Calculations on hexagonal Li3Sb in P63/mmc with PET-OMAD-S (machine-learned potential) yield a unit cell volume of 153.9 Å³ and a number of formula units Z of 2.

With GGA-PBE, we obtain for rhombohedral lithium hexafluoroarsenate in R-3 a unit cell volume (hexagonal axes, 24 atoms) of 312.3 Å³.

With GGA-PBEsol, we obtain for MoInZn2 in P4/mmm a unit cell volume of 67.31 Å³, a number of formula units Z of 1 and a volume per atom of 16.83 Å³.

With vdW-DF-cx, we obtain for orthorhombic lead hafnate in Pbam a unit cell volume of 558.0 Å³, a number of formula units Z of 8 and a volume per atom of 13.95 Å³.

Calculations on orthorhombic AgPdO3 in Cmmm with r²SCAN yield a unit cell volume (20 atoms) of 235.4 Å³.

With HSE, we obtain for orthorhombic Nb2TaC3 in Immm a unit cell volume (Z = 2) of 132.4 Å³.

Calculations on orthorhombic BeGa2GeN4 in Pmn21 with r²SCAN yield a unit cell volume (Z = 2) of 164.3 Å³.

Calculations on 4H-zinc selenide in P63mc with GGA-PBEsol yield a unit cell volume of 179.6 Å³ and a number of atoms in the cell of 8.